Calculated properties

1. monoclinic Ir in C2/m: r²SCAN conventional cell volume 1433 Å³, number of atoms in the cell 98